DFT results

crystal & space group & system & theory & remark & heat of formation [eV/atom] \\
\hline
AgTi₃ & I4/mmm, No. 139 & - & PET-OMat-S (machine-learned potential) & - & 0.07 \\
AgLuS₂ & P3̄m1, No. 164 & - & r²SCAN & - & -1.49 \\
Ce2ZrO6 & P21/m & - & r²SCAN & - & -3.68 \\
KPb4S5 & I4/m & - & PBEsol & - & -0.60 \\
Pb2FeSbO6 & C2 & - & r²SCAN & - & -1.37 \\
Eu₂HBr₄ & R3̄m, No. 166 & - & r²SCAN & - & -1.97 \\
Ca₂N & R3̄m, No. 166 & - & WC & doubtful: it includes the strain energy of another functional's geometry & -1.05 \\
LiNdSn₂ & Cmcm, No. 63 & - & r²SCAN & - & -0.64 \\
Si₃O₄F₄ & I4̄2d, No. 122 & - & r²SCAN & - & -3.18 \\
La2Co3Ge5 & Ibam & no spin & PBE & - & -0.58 \\
half-Heusler YPdBi & - & - & r²SCAN & - & -1.05 \\
LiSr2GeN2 & P21/m & - & r2SCAN+rVV10 & - & -0.76 \\